Crystal	Symmetry	Functional	Result
SiGe3N4O2	No. 1	DFT (PBEsol)	cell volume V 133.5 Å³; number of formula units Z 1; volume per atom 13.35 Å³
Zr6RuTe2	No. 189	DFT (r2SCAN)	cell volume V 195.2 Å³; number of atoms in the cell 9